DFT results

Task: estimate the PBEsol, with the gap widened to HSE06's result for ZnBaO$_2$ (P3$_1$21).
Answer: ε$_∞$ (scissor-corrected to the HSE06 gap) 3.7 and static dielectric constant with the band gap corrected to the HSE06 value 15.5

Task: estimate the PBEsol, with the gap widened to HSE06's result for NdKO$_2$ (R$\bar{3}$m) (remark: 4f levels left out).
Answer: ε$_∞$ (scissor-corrected to the HSE06 gap) 3.4 and static dielectric constant with the band gap corrected to the HSE06 value 19.8